Calculated properties

Ag2ZnI4 [Pmn21]
functional: r2SCAN+rVV10 and r2SCAN
elastic constant (C11): 21.1 GPa
elastic constant (C12): 15.7 GPa
elastic constant (C13): 12.3 GPa
elastic constant (C22): 30.5 GPa
elastic constant (C23): 14.6 GPa
elastic constant (C33): 37.7 GPa

monoclinic Al3 C3 Ti4 V2 [C2/c]
functional: r²SCAN
elastic constant (C46): -0.1 GPa

orthorhombic Al3 La3 Si1 [Imm2]
functional: r²SCAN
elastic constant (C44): 34.1 GPa
elastic constant (C55): 34.1 GPa
elastic constant (C66): 48.0 GPa

tetragonal Mo4 Ta5 [I4/mmm]
functional: r²SCAN
elastic constant (C11): 371 GPa
elastic constant (C12): 176 GPa
elastic constant (C13): 149 GPa
elastic constant (C33): 404 GPa
elastic constant (C44): 68.5 GPa
elastic constant (C66): 67.3 GPa

triclinic Ca2 La1 O6 Ru1 [P-1]
functional: r²SCAN
elastic constant (C11): 219 GPa
elastic constant (C12): 120 GPa
elastic constant (C13): 92.2 GPa
elastic constant (C22): 223 GPa
elastic constant (C23): 84.6 GPa
elastic constant (C33): 235 GPa

AgMg(SeO3)2 [C2/m]
functional: r²SCAN
elastic constant (C11): 42.4 GPa
elastic constant (C12): 35.8 GPa
elastic constant (C13): 31.2 GPa
elastic constant (C22): 187 GPa
elastic constant (C23): 57.0 GPa
elastic constant (C33): 95.0 GPa

Ru2CuZn9 [P4/mmm]
functional: r²SCAN
elastic constant (C13): 113 GPa
elastic constant (C33): 171 GPa
elastic constant (C44): 82.1 GPa
elastic constant (C66): 99.9 GPa

Rb2Zn(H2P2O7)2·2H2O [P-1]
functional: r²SCAN
elastic constant (C11): 69.6 GPa
elastic constant (C12): 7.8 GPa
elastic constant (C13): 7.4 GPa
elastic constant (C22): 49.2 GPa
elastic constant (C23): 12.5 GPa
elastic constant (C33): 52.1 GPa

Cr3CoAs4 [P2/m]
functional: r²SCAN
elastic constant (C44): 46.3 GPa
elastic constant (C55): 92.7 GPa
elastic constant (C66): 91.1 GPa
elastic constant (C15): 0.8 GPa
elastic constant (C25): 0.9 GPa
elastic constant (C35): -2.1 GPa

triclinic Ni10 P3 Sn5 [P-1]
functional: r²SCAN
elastic constant (C45): 3.8 GPa
elastic constant (C46): -4.7 GPa
elastic constant (C56): 4.4 GPa

monoclinic F8 V2 Zr1 [C2/m]
functional: r2SCAN+U
elastic constant (C46): 2.1 GPa

hexagonal B4 Ir3 Sc1 [P6_3/m]
functional: r²SCAN
elastic constant (C11): 428 GPa
elastic constant (C12): 162 GPa
elastic constant (C13): 222 GPa
elastic constant (C33): 415 GPa
elastic constant (C44): 114 GPa

orthorhombic Cu2 Ga3 Zr2 [Cmcm]
functional: r²SCAN
elastic constant (C11): 218 GPa
elastic constant (C12): 68.3 GPa
elastic constant (C13): 107 GPa
elastic constant (C22): 250 GPa
elastic constant (C23): 75.2 GPa
elastic constant (C33): 202 GPa

monoclinic Al1 Cu1 S1 Se1 [Cc]
functional: r²SCAN
elastic constant (C44): 48.2 GPa
elastic constant (C55): 48.2 GPa
elastic constant (C66): 22.6 GPa
elastic constant (C15): -0.9 GPa
elastic constant (C25): 1.9 GPa
elastic constant (C35): 0.3 GPa

monoclinic Hf2 N6 Ti1 Zr3 [C2/m]
functional: r²SCAN
elastic constant (C46): 41.1 GPa

hexagonal Au1 C2 P1 Zr4 [P-6m2]
functional: r²SCAN
elastic constant (C11): 277 GPa
elastic constant (C12): 98.7 GPa
elastic constant (C13): 117 GPa
elastic constant (C33): 279 GPa

monoclinic ordered ScPtGa0.5Al1.5 [Cm]
functional: r²SCAN
elastic constant (C11): 219 GPa
elastic constant (C12): 80.3 GPa
elastic constant (C13): 76.0 GPa
elastic constant (C22): 222 GPa
elastic constant (C23): 112 GPa
elastic constant (C33): 163 GPa

RbCd(CO3)F [P-6c2]
functional: r²SCAN
elastic constant (C11): 74.3 GPa
elastic constant (C12): 33.7 GPa
elastic constant (C13): 32.3 GPa
elastic constant (C33): 94.8 GPa
elastic constant (C44): 14.9 GPa

cubic Pb3 Sr1 [Pm-3m]
functional: r²SCAN
elastic constant (C11): 64.6 GPa
elastic constant (C12): 27.3 GPa
elastic constant (C44): 23.5 GPa

orthorhombic B3 Ti1 W1 [Cmcm]
functional: r²SCAN
elastic constant (C44): 262 GPa
elastic constant (C55): 265 GPa
elastic constant (C66): 275 GPa

orthorhombic N1 O2 Zr6 [Pnnm]
functional: r²SCAN
elastic constant (C11): 308 GPa
elastic constant (C12): 97.0 GPa
elastic constant (C13): 94.3 GPa
elastic constant (C22): 321 GPa
elastic constant (C23): 88.9 GPa
elastic constant (C33): 323 GPa

orthorhombic Ge1 Si1 Ti1 [Cmcm]
functional: r²SCAN
elastic constant (C44): 109 GPa
elastic constant (C55): 121 GPa
elastic constant (C66): 89.5 GPa

rhombohedral Mo1 Nb3 S7 Se1 [R3m]
functional: r2SCAN+rVV10
elastic constant (C11): 187 GPa
elastic constant (C12): 68.8 GPa
elastic constant (C13): 10.9 GPa
elastic constant (C33): 49.1 GPa
elastic constant (C44): 13.0 GPa
elastic constant (C14): 3.0 GPa

monoclinic Cr2 Ni1 S4 [C2/m]
functional: r²SCAN
elastic constant (C44): 70.8 GPa
elastic constant (C55): 59.1 GPa
elastic constant (C66): 38.9 GPa
elastic constant (C15): -4.9 GPa
elastic constant (C25): 15.7 GPa
elastic constant (C35): 7.8 GPa